Calculated properties

1. intermetallic Ta₃WMn₄ (Pmmm): r2SCAN E_hull 74 meV/atom, energy of cohesion 5.62 eV per atom, electronic DOS g(EF) 0.30 per eV per atom, band value of the electronic specific heat coefficient 5.76 mJ/(mol K²), density 14.16 g/cm³, formation energy per atom including spin-orbit coupling -0.037 eV per atom
2. Cu1 Mn1 O8 P2 (P1): r2SCAN+U E_hull 66 meV/atom, electronic DOS g(EF) 0.13 per eV per atom, band value of the electronic specific heat coefficient 3.7 mJ/(mol K²), density 3.69 g/cm³
3. intermetallic Ag₁₂Zn₃Ga (P4/mmm): r2SCAN E_hull 24 meV/atom, energy of cohesion 2.61 eV per atom, electronic DOS g(EF) 0.27 per eV per atom, band value of the electronic specific heat coefficient 10.2 mJ/(mol K²), density 9.76 g/cm³
4. magnesium nickel arsenide MgNi₃As₂ (C2/m): r2SCAN E_hull 90 meV/atom, energy of cohesion 3.87 eV per atom, electronic DOS g(EF) 0.57 per eV per atom, band value of the electronic specific heat coefficient 8.10 mJ/(mol K²), density 7.07 g/cm³
5. RuSe2 (C2/m): r2SCAN+rVV10 E_hull 154 meV/atom, energy of cohesion 4.43 eV per atom, electronic DOS g(EF) 0.04 per eV per atom, band value of the electronic specific heat coefficient 0.30 mJ/(mol K²), density 7.18 g/cm³; vs expt.: RuSe2 (Pa-3): cohesive energy = 4.59 eV per atom (heats of formation); RuSe2 (pyrite, Pa-3): density = 8.25 g/cm³
6. intermetallic HfIrPt (Cmcm): r2SCAN E_hull 80 meV/atom, energy of cohesion 7.36 eV per atom, electronic DOS g(EF) 0.59 per eV per atom, band value of the electronic specific heat coefficient 4.14 mJ/(mol K²), density 19.13 g/cm³, formation energy per atom including spin-orbit coupling -0.959 eV per atom
7. Ge3 S1 Se4 Y8 (R3̄m): r2SCAN E_hull 4 meV/atom, energy of cohesion 5.40 eV per atom, electronic DOS g(EF) 0.22 per eV per atom, band value of the electronic specific heat coefficient 8.5 mJ/(mol K²), density 5.42 g/cm³
8. tungsten molybdenum cobalt boride W₂MoCoB₃ (Cmcm): r2SCAN E_hull 3 meV/atom, energy of cohesion 6.86 eV per atom, electronic DOS g(EF) 0.42 per eV per atom, band value of the electronic specific heat coefficient 6.93 mJ/(mol K²), density 12.92 g/cm³, formation energy per atom including spin-orbit coupling -0.439 eV per atom
9. D8m pentavanadium trisilicide (V5Si3): r2SCAN E_hull 0.0 meV/atom, energy of cohesion 5.29 eV per atom, electronic DOS g(EF) 0.58 per eV per atom, band value of the electronic specific heat coefficient 10.88 mJ/(mol K²), density 5.48 g/cm³; vs expt.: density = 5.3 g/cm³ (D8m)
10. intermetallic LaRh₅ (Imma): r2SCAN E_hull 26 meV/atom, energy of cohesion 5.53 eV per atom, electronic DOS g(EF) 1.16 per eV per atom, band value of the electronic specific heat coefficient 16.50 mJ/(mol K²), density 10.45 g/cm³
11. silver gold antimonide Ag₂Au₆Sb (C2/m): r2SCAN E_hull 109 meV/atom, energy of cohesion 3.15 eV per atom, electronic DOS g(EF) 0.34 per eV per atom, band value of the electronic specific heat coefficient 7.29 mJ/(mol K²), density 14.97 g/cm³, formation energy per atom including spin-orbit coupling 0.056 eV per atom
12. Y2Ag3Au (P4mm): r2SCAN E_hull 10 meV/atom, energy of cohesion 3.86 eV per atom, electronic DOS g(EF) 0.36 per eV per atom, band value of the electronic specific heat coefficient 5.10 mJ/(mol K²), density 9.14 g/cm³, formation energy per atom including spin-orbit coupling -0.490 eV per atom
13. intermetallic Sr₅Al₂Bi (I4/mcm): r2SCAN E_hull 26 meV/atom, energy of cohesion 2.78 eV per atom, electronic DOS g(EF) 0.41 per eV per atom, band value of the electronic specific heat coefficient 7.68 mJ/(mol K²), density 3.89 g/cm³, formation energy per atom including spin-orbit coupling -0.464 eV per atom
14. intermetallic Ti₃Ir₂Au₃ (P6̄2m): r2SCAN E_hull 24 meV/atom, energy of cohesion 5.48 eV per atom, electronic DOS g(EF) 0.64 per eV per atom, band value of the electronic specific heat coefficient 12.08 mJ/(mol K²), density 14.25 g/cm³, formation energy per atom including spin-orbit coupling -0.671 eV per atom
15. lanthanum scandium palladium antimonide La₂ScPd₄Sb₃ (P4̄m2): r2SCAN E_hull 113 meV/atom, energy of cohesion 4.62 eV per atom, electronic DOS g(EF) 0.45 per eV per atom, band value of the electronic specific heat coefficient 10.5 mJ/(mol K²), density 8.15 g/cm³, formation energy per atom including spin-orbit coupling -1.025 eV per atom
16. antiperovskite Mn3SnN (Pm-3m): r2SCAN E_hull 0.0 meV/atom, energy of cohesion 3.88 eV per atom, electronic DOS g(EF) 0.32 per eV per atom, band value of the electronic specific heat coefficient 3.75 mJ/(mol K²), density 7.24 g/cm³, formation energy per atom including spin-orbit coupling -0.331 eV per atom
17. chromium manganese aluminum boride CrMnAlB₂ (Amm2): r2SCAN E_hull 7 meV/atom, energy of cohesion 4.93 eV per atom, electronic DOS g(EF) 0.39 per eV per atom, band value of the electronic specific heat coefficient 4.60 mJ/(mol K²), density 5.50 g/cm³
18. Mg2Ir3PtSi4 (P-4m2): r2SCAN E_hull 67 meV/atom, energy of cohesion 5.62 eV per atom, electronic DOS g(EF) 0.34 per eV per atom, band value of the electronic specific heat coefficient 8.1 mJ/(mol K²), density 9.80 g/cm³, formation energy per atom including spin-orbit coupling -0.689 eV per atom
19. magnesium nickel phosphide Mg₂Ni₂₁P₆ (Fm3̄m): r2SCAN E_hull 14 meV/atom, energy of cohesion 4.61 eV per atom, electronic DOS g(EF) 0.44 per eV per atom, band value of the electronic specific heat coefficient 29.9 mJ/(mol K²), density 7.42 g/cm³
20. intermetallic Ni₂TaGa (Fm3̄m): r2SCAN E_hull 37 meV/atom, energy of cohesion 5.39 eV per atom, electronic DOS g(EF) 0.48 per eV per atom, band value of the electronic specific heat coefficient 4.48 mJ/(mol K²), density 11.77 g/cm³, formation energy per atom including spin-orbit coupling -0.367 eV per atom
21. calcium lanthanum ruthenium silicide CaLaRu₂Si₄ (Pm): r2SCAN E_hull 4 meV/atom, energy of cohesion 5.44 eV per atom, electronic DOS g(EF) 0.33 per eV per atom, band value of the electronic specific heat coefficient 6.32 mJ/(mol K²), density 5.51 g/cm³
22. Co2SbAs (Pmma): r2SCAN E_hull 126 meV/atom, energy of cohesion 3.75 eV per atom, electronic DOS g(EF) 0.47 per eV per atom, band value of the electronic specific heat coefficient 4.48 mJ/(mol K²), density 8.51 g/cm³, formation energy per atom including spin-orbit coupling -0.032 eV per atom
23. Sr3Cu8Sn4 (P63mc): r2SCAN E_hull 54 meV/atom, energy of cohesion 3.59 eV per atom, electronic DOS g(EF) 0.36 per eV per atom, band value of the electronic specific heat coefficient 12.8 mJ/(mol K²), density 7.03 g/cm³, formation energy per atom including spin-orbit coupling -0.283 eV per atom
24. lanthanum zinc nitride La₃ZnN (Pm3̄m): r2SCAN+rVV10 E_hull 55 meV/atom, energy of cohesion 4.60 eV per atom, electronic DOS g(EF) 0.78 per eV per atom, band value of the electronic specific heat coefficient 9.15 mJ/(mol K²), density 6.37 g/cm³